Computed values

[r²SCAN] titanium cobalt palladium germanide (Ti₃CoPd₂Ge₃) in #38: volume of the conventional unit cell = 267.8 Å³, number of formula units Z = 2
[r²SCAN] intermetallic La₃PdPt₂Pb₃ in #189: volume of the conventional unit cell = 225.2 Å³, number of atoms in the cell = 9
[GGA-PBEsol] rubidium lithium bismuth chloride (RbLi₂BiCl₆) in #148: volume of the conventional unit cell (hexagonal axes) = 878.9 Å³, number of atoms in the cell = 30
[EAM (force field)] hexagonal close-packed titanium: volume of the conventional unit cell = 35.74 Å³, number of atoms in the cell = 2
[r²SCAN] scandium nickel silicide (ScNiSi₂) in #63: volume of the conventional unit cell = 225.0 Å³, number of atoms in the cell = 16
[r2SCAN+rVV10] TiAs₂Te₆ in #12: volume of the conventional unit cell = 505.8 Å³, number of formula units Z = 2
[r2SCAN+rVV10] orthorhombic germanium(IV) sulfide in #43: volume of the conventional unit cell = 1825 Å³, number of formula units Z = 24, volume per atom = 25.35 Å³
[r2SCAN+rVV10] wurtzite-derived beryllium silicon nitride: volume of the conventional unit cell = 133.0 Å³, number of atoms in the cell = 16, volume per atom = 8.310 Å³
[GGA-PBEsol] titanium vanadium aluminum nitride (Ti₃VAl₂N₂) in #156: volume of the conventional unit cell = 100.4 Å³, number of atoms in the cell = 8, volume per atom = 12.55 Å³
[SevenNet-0 (machine-learned potential)] Pu2AsP in P4/mmm: volume of the conventional unit cell = 96.73 Å³, number of atoms in the cell = 4
[r²SCAN] chromium(III) carbodiimide (Cr₂(CN₂)₃) in #167: volume of the conventional unit cell (hexagonal axes, Z = 6) = 731.9 Å³
[r²SCAN] copper aluminum gallium oxide (Cu₄AlGa₃O₈) in #1: volume of the conventional unit cell = 185.9 Å³, number of formula units Z = 1, volume per atom = 11.62 Å³
[r²SCAN] Ta2V3Ga in R-3m: volume of the conventional unit cell (hexagonal axes, 18 atoms) = 268.6 Å³
[EAM (force field)] NiAg in Pm-3m: volume of the conventional unit cell (2 atoms) = 28.91 Å³
[r2SCAN+rVV10] calcium dichloride (CaCl₂) in #225: volume of the conventional unit cell = 295.8 Å³, number of atoms in the cell = 12, volume per atom = 24.65 Å³
[HSE] SnSiC₄N₈ in #215: volume of the conventional unit cell = 336.5 Å³, number of formula units Z = 1
[PBEsol+D3(BJ)] GaS in R-3m: volume of the conventional unit cell (hexagonal axes, 12 atoms) = 244.9 Å³
[PET-OMat-S (machine-learned potential)] CuPtPd4Au2 in I4/mmm: volume of the conventional unit cell = 249.0 Å³, number of atoms in the cell = 16, volume per atom = 15.56 Å³
[GGA-PBE] tantalum zirconium carbide (TaZr₂C₃) in #187: volume of the conventional unit cell (Z = 2) = 175.5 Å³, volume per atom = 14.63 Å³
[SevenNet-0 (machine-learned potential)] iron boride (Fe₄B₃) in #15: volume of the conventional unit cell = 241.9 Å³, number of atoms in the cell = 28, volume per atom = 8.638 Å³
[GGA-PBEsol] Cs₃SO₄F in #215: volume of the conventional unit cell (9 atoms) = 204.0 Å³
[PET-OMAD-S (machine-learned potential)] intermetallic Pt₃Tl in #221: volume of the conventional unit cell (Z = 1) = 65.59 Å³
[PET-MAD-S 1.6 (machine-learned potential)] intermetallic TiTa₅ in #11: volume of the conventional unit cell = 215.4 Å³, number of atoms in the cell = 12, volume per atom = 17.95 Å³
[GGA-PBEsol] MgCu₂SiS₂TeSe in #9: volume of the conventional unit cell = 685.5 Å³, number of formula units Z = 4
[MACE-MPA-0 (machine-learned potential)] platinum cobalt tin sulfide (PtCo₃SnS₂) in #166: volume of the conventional unit cell (hexagonal axes, 21 atoms) = 315.5 Å³
[r²SCAN] trizinc diborate (Zn₃(BO₃)₂) in #167: volume of the conventional unit cell (hexagonal axes) = 756.4 Å³, number of atoms in the cell = 66
[PET-OMat-S (machine-learned potential)] Mn3Al2Si in Cmmm: volume of the conventional unit cell = 151.6 Å³, number of atoms in the cell = 12, volume per atom = 12.64 Å³
[r²SCAN] chromium silicide (Cr₂Si) in #62: volume of the conventional unit cell = 159.5 Å³, number of atoms in the cell = 12
[GGA-PBEsol] stannite Cu₂HgSiTe₄ in #121: volume of the conventional unit cell (Z = 2) = 439.1 Å³
[r²SCAN] B2 MgY in #221: volume of the conventional unit cell = 55.51 Å³, number of formula units Z = 1
[GGA-PBE] PbAs₂S₄ in #62: volume of the conventional unit cell (Z = 4) = 662.4 Å³
[r²SCAN] intermetallic PrZnAl in #12: volume of the conventional unit cell = 268.8 Å³, number of atoms in the cell = 12